Calculated properties

[r2SCAN meta-GGA] triclinic W₄V₅Nb₂ [No. 2]: energy above the ground-state hull = 80 meV atom⁻¹, energy of cohesion = 6.20 eV per atom, DOS(EF) = 1.00 per eV per atom, bare Sommerfeld coefficient = 26.1 mJ/(mol K²), theoretical density = 11.76 g cm⁻³, formation energy per atom including spin-orbit coupling = -0.002 eV per atom
[r2SCAN meta-GGA] tetragonal AuLa₈Ge₅ [No. 82]: energy above the ground-state hull = 26 meV atom⁻¹, energy of cohesion = 4.79 eV per atom, DOS(EF) = 0.67 per eV per atom, bare Sommerfeld coefficient = 22.0 mJ/(mol K²), theoretical density = 6.73 g cm⁻³, formation energy per atom including spin-orbit coupling = -0.923 eV per atom
[r²SCAN+rVV10] monoclinic BiRhSr [No. 14]: energy above the ground-state hull = 62 meV atom⁻¹, energy of cohesion = 4.06 eV per atom, DOS(EF) = 0.25 per eV per atom, bare Sommerfeld coefficient = 1.77 mJ/(mol K²), theoretical density = 8.15 g cm⁻³, formation energy per atom including spin-orbit coupling = -0.592 eV per atom
[r²SCAN+rVV10] hexagonal Bi₃Ca₁₀Sb₃ [No. 189]: energy above the ground-state hull = 12 meV atom⁻¹, energy of cohesion = 3.50 eV per atom, DOS(EF) = 0.10 per eV per atom, bare Sommerfeld coefficient = 3.7 mJ/(mol K²), theoretical density = 4.63 g cm⁻³, formation energy per atom including spin-orbit coupling = -1.098 eV per atom
[r2SCAN meta-GGA] Zr2Rh [I4/mcm]: energy above the ground-state hull = 7 meV atom⁻¹, energy of cohesion = 6.19 eV per atom, DOS(EF) = 1.35 per eV per atom, bare Sommerfeld coefficient = 9.54 mJ/(mol K²), theoretical density = 7.95 g cm⁻³
[r2SCAN meta-GGA] BaFe2Al9 [P6/mmm]: energy above the ground-state hull = 0.0 meV atom⁻¹, energy of cohesion = 3.91 eV per atom, DOS(EF) = 0.46 per eV per atom, bare Sommerfeld coefficient = 13.1 mJ/(mol K²), theoretical density = 3.76 g cm⁻³ [observed: density = 3.64 g/cm³ (single crystal, measured density)]
[r²SCAN+rVV10] trigonal Bi₂Se [No. 164]: energy above the ground-state hull = 7 meV atom⁻¹, energy of cohesion = 2.84 eV per atom, DOS(EF) = 0.05 per eV per atom, bare Sommerfeld coefficient = 0.36 mJ/(mol K²), theoretical density = 8.67 g cm⁻³, formation energy per atom including spin-orbit coupling = -0.198 eV per atom
[r²SCAN+U] Sr8MnFe7O24 [Pm-3m]: energy above the ground-state hull = 5 meV atom⁻¹, DOS(EF) = 0.13 per eV per atom, bare Sommerfeld coefficient = 12.0 mJ/(mol K²), theoretical density = 5.59 g cm⁻³
[r2SCAN meta-GGA] Sr2ZnNbO6 [C2/m]: energy above the ground-state hull = 69 meV atom⁻¹, energy of cohesion = 5.51 eV per atom, DOS(EF) = 0.30 per eV per atom, bare Sommerfeld coefficient = 7.1 mJ/(mol K²), theoretical density = 5.68 g cm⁻³
[r2SCAN meta-GGA] Ca2Ru2GeSi [P4mm]: energy above the ground-state hull = 0.0 meV atom⁻¹, energy of cohesion = 4.88 eV per atom, DOS(EF) = 0.33 per eV per atom, bare Sommerfeld coefficient = 4.62 mJ/(mol K²), theoretical density = 5.22 g cm⁻³
[r2SCAN meta-GGA] tetragonal Al₃Pt₄La₂Si [No. 115]: energy above the ground-state hull = 14 meV atom⁻¹, energy of cohesion = 5.79 eV per atom, DOS(EF) = 0.54 per eV per atom, bare Sommerfeld coefficient = 12.7 mJ/(mol K²), theoretical density = 10.11 g cm⁻³, formation energy per atom including spin-orbit coupling = -1.177 eV per atom
[r2SCAN meta-GGA] orthorhombic FeTiZr [No. 74]: energy above the ground-state hull = 42 meV atom⁻¹, energy of cohesion = 5.12 eV per atom, DOS(EF) = 0.53 per eV per atom, bare Sommerfeld coefficient = 3.72 mJ/(mol K²), theoretical density = 6.39 g cm⁻³